Compound  Symmetry  Functional  Remark  Result
Sc3AlB4  Pmmm, orthorhombic  r2SCAN  -  volume of the conventional unit cell 97.28 Å³; number of formula units Z 1
TaW5N6  P3m1, trigonal  MACE-MPA-0 (machine-learned potential)  -  unit-cell volume (12 atoms) 143.0 Å³
LiTlCeBr6  P-31c, trigonal  r2SCAN+rVV10  -  volume of the conventional unit cell 605.3 Å³; number of formula units Z 2
ZrCd  P4/nmm, tetragonal  MACE-MPA-0 (machine-learned potential)  -  conventional cell volume (Z = 2) 89.31 Å³
Ba2HfZrO6  Fm-3m  LDA  -  unit cell volume 568.7 Å³; number of formula units Z 4
BaCu2Sb2  I4/mmm  r2SCAN  -  conventional cell volume (30 atoms) 712.5 Å³
LiPbCu15Zn7Sn8S32  P1  r2SCANh  -  volume of the conventional unit cell 1298 Å³; number of formula units Z 1
Zn2PSe4  I-42m  r2SCAN+rVV10+SOC  -  unit-cell volume 325.4 Å³; number of atoms in the cell 14
TaZn2Sb  I-4m2, tetragonal  OFR2  -  volume of the unit cell 133.6 Å³; number of formula units Z 2; volume per atom 16.70 Å³
In4P2AsSb  R3m  SevenNet-l3i5 (machine-learned potential)  -  unit cell volume (hexagonal axes) 714.9 Å³; number of formula units Z 3
HgTe  P3_221, trigonal  PET-OMat-S+D3(BJ) (machine-learned potential)  -  unit cell volume 182.7 Å³; number of formula units Z 3
HfV3O8  Pmm2, orthorhombic  PBE  -  cell volume 150.7 Å³; number of formula units Z 1
ZnAl2GeO6  P-6m2, hexagonal  PBEsol  -  unit cell volume 103.8 Å³; number of formula units Z 1; volume per atom 10.38 Å³
RhSi  Pnma, orthorhombic  PET-OMat-S (machine-learned potential)  -  unit cell volume (Z = 4) 112.0 Å³
Sc6C  P-31m, trigonal  MACE-MPA-0 (machine-learned potential)  -  cell volume V 152.1 Å³; number of atoms in the cell 7
FeCo3  R-3m, rhombohedral  PBEsol  -  cell volume V (hexagonal axes, Z = 3) 127.1 Å³
Rb2ZrF6  P-3m1, trigonal  vdW-DF2  -  cell volume 163.9 Å³; number of atoms in the cell 9
Sr2Ca2MgCdAs2Sb2  Cm, monoclinic  PET-OMat-S (machine-learned potential)  -  unit cell volume 599.5 Å³; number of formula units Z 2; volume per atom 29.98 Å³
AgCuZn2  I4/mmm, tetragonal  r2SCAN+D3(BJ)-ATM  -  cell volume V (8 atoms) 111.1 Å³; volume per atom 13.89 Å³
ZrSe2  Pca2_1, orthorhombic  GFN1-xTB (tight binding)  -  unit-cell volume (Z = 4) 275.0 Å³
Ti5B4C3  Cmmm, orthorhombic  r2SCAN  -  cell volume 219.6 Å³; number of atoms in the cell 24
rocksalt LaSe  Fm-3m, cubic  BLYP  -  volume of the unit cell 241.2 Å³; number of formula units Z 4; volume per atom 30.15 Å³
Cr2Fe3NiPt2  Pm, monoclinic  r2SCAN  -  cell volume V 103.9 Å³; number of formula units Z 1
Ga3InN  Pm-3m, cubic  r2SCAN  -  unit cell volume (5 atoms) 84.65 Å³
Nb3VAu2  P1  r2SCAN  -  unit cell volume (6 atoms) 102.5 Å³; volume per atom 17.09 Å³
NpP  P6_3/mmc, hexagonal  HSE06  doubtful: it relaxed to a cell whose proportions differ from the given one's by over 8%  cell volume V (Z = 2) 101.7 Å³
Cs2RbAgF4  Immm, orthorhombic  r2SCAN  -  volume of the unit cell 367.7 Å³; number of atoms in the cell 16
MgSc2Ru  P4/mmm, tetragonal  LDA  -  cell volume V 76.16 Å³; number of atoms in the cell 4
rocksalt GeSe  Fm-3m, cubic  r2SCAN  -  cell volume 177.4 Å³; number of formula units Z 4
CuInSeS  Cc, monoclinic  r2SCAN+D3(BJ)  -  unit cell volume 359.2 Å³; number of atoms in the cell 16; volume per atom 22.45 Å³
Zr2TiWN4  C2/m, monoclinic  SevenNet-l3i5 (machine-learned potential)  -  unit cell volume (16 atoms) 178.5 Å³; volume per atom 11.15 Å³
Cd2Sc3InO8  R-3m, rhombohedral  PBEsol  -  volume of the unit cell (hexagonal axes, Z = 3) 550.3 Å³